Simulation summary

At the r2SCAN+rVV10 level, monoclinic rubidium silver barium iodide (Rb2Ag2BaI6) (C2/m) shows a 4p-projected electron count per Rb site in the occupied bands of 6.0, a barycentre of the filled part of the Rb 4p band referenced to the valence band edge E_v of -10.35 eV, a 4d-projected electron count per Ag site in the occupied bands of 9.9, a barycentre of the filled part of the Ag 4d band referenced to the valence band edge E_v of -2.88 eV, a 5p-projected electron count per Ba site in the occupied bands of 6.0 and a barycentre of the filled part of the Ba 5p band referenced to the valence band edge E_v of -12.59 eV.

At the r2SCAN meta-GGA level, AgPtInO4 (Imma) shows a 5p-projected electron count per In site in the occupied bands of 0.7, a barycentre of the filled part of the In 5p band referenced to the valence band edge E_v of -4.51 eV, a 2p-projected electron count per O site in the occupied bands of 4.9 and a barycentre of the filled part of the O 2p band referenced to the valence band edge E_v of -4.02 eV.

At the r2SCAN meta-GGA level, tetragonal HfNb2Ga2 intermetallic (P4/mbm) shows a 4p-projected electron count per Ga site in the occupied bands of 2.3 and an occupied Ga 4p band center relative to the Fermi level of -2.64 eV.

According to r2SCAN meta-GGA, tetragonal GeHgLi2O4 (I-42m) has a 2p-projected electron count per O site in the occupied bands of 5.1 and a barycentre of the filled part of the O 2p band referenced to the valence band edge E_v of -2.26 eV.